Computed values

1. Al3 C3 Sc4 W2 in C2/c: DFT (r2SCAN) average volume per atom 15.4 Å³/atom
2. C1 Ge1 Ta1 V1 in P63mc: DFT (r2SCAN) reflection dip wavelength λ_dip 620 nm, reflectivity at the dip wavelength 46 %
3. Rh2P (100)/ErSb (100) stack: r2SCAN+rVV10 work of separation 3.04 J/m2, shortest interfacial contact distance 2.55 Å, contact potential V_c 0.53 eV
4. Ag1 Cr1 F2 O2 in P21/m: hybrid DFT (HSE06) maximum absolute site-projected moment within Cr spheres 1.17 μ_B, maximum absolute site-projected moment within O spheres 0.36 μ_B, maximum absolute site-projected moment within Ag spheres 0.16 μ_B
5. hexagonal InGaO3 in P63/mmc: DD-r2SCANH theoretical band gap E_g 4.14 eV; vs experiment: InGaO3 (β-Ga2O3 type, C2/m): band gap 3.3 eV (approximate)
6. Nb1 Zn2 Zr3 in Cmmm: DFT (r2SCAN) intensity reflection coefficient at 450 nm 56 %, intensity reflection coefficient at 550 nm 55 %, intensity reflection coefficient at 633 nm 52 %, intensity reflection coefficient at 650 nm 52 %
7. B4 Rh4 Th1 in P42/nmc, (101) facet, outermost layer half a layer of Th2B2, subsurface Rh: DFT (r2SCAN) E_surf 2.22 J/m2
8. Cs1 F6 Sb1 in R-3, substitutional Ba on the Cs site (Ba_Cs), in the growth that favours it most: r2SCAN with HSE06 band edges ΔH_f (E_F = E_VBM + E_g/2) -1.03 eV
9. Ca1 Ni1 O9 P2 Sn1 in Pnma: r2SCAN+U C11 194 GPa, C12 75.8 GPa, C13 58.3 GPa, C22 221 GPa, C23 39.4 GPa, C33 67.1 GPa
10. Ga1 Mg3 N1 in Pm-3m: DFT (r2SCAN) gallium 4s density of states at the Fermi energy per eV per gallium atom 0.041, gallium 4p density of states at the Fermi energy per eV per gallium atom 0.88, nitrogen 2p density of states at the Fermi energy per eV per nitrogen atom 0.25
11. Hg1 Ir1 Li2 in I4/mmm: DFT (LDA) average volume per atom 13.5 Å³/atom
12. Ga4 In1 N4 Sb1 in R3m: PET-OMAD-S (machine-learned potential) average volume per atom 14.9 Å³/atom